According to r2SCAN+rVV10, P6/mmm BaAg5(0001) on P-421m AgYTe2(001) has a shortest interatomic distance across the interface of 2.80 Å and an interface dipole of -0.0157 eV.